Calculated properties

r2SCAN gives amorphous 53SiO<sub>2</sub>-39SrO-8TiO<sub>2</sub> (mol%) (remark: a learned potential made the glass) a formation energy of -3.123 eV/atom. r2SCAN gives amorphous 90SiO<sub>2</sub>-10TiO<sub>2</sub> (mol%) (remark: a learned potential made the glass) a formation energy of -2.937 eV/atom. r2SCAN predicts that amorphous Si61Al29Sc10 oxynitride with 24% N (remark: a learned potential made the glass) has a formation energy of -2.522 eV/atom. r2SCAN predicts that a-Si<sub>0.69</sub>Ta<sub>0.31</sub>O<sub>1.967</sub>N<sub>0.126</sub> (remark: a learned potential made the glass) has a formation energy of -2.767 eV/atom. r2SCAN gives amorphous 88.3SiO<sub>2</sub>-11.7Al<sub>2</sub>O<sub>3</sub> (mol%) (remark: a learned potential made the glass) a formation energy of -2.928 eV/atom. r²SCAN+D3 gives a-Sb<sub>24</sub>Ge<sub>21</sub>Si<sub>8</sub>Se<sub>47</sub> (remark: a learned potential made the glass) a formation energy of -0.142 eV/atom. r2SCAN gives a-Si<sub>0.81</sub>Mg<sub>0.14</sub>Y<sub>0.05</sub>O<sub>0.937</sub>N<sub>0.599</sub> (remark: a learned potential made the glass) a formation energy of -2.166 eV/atom.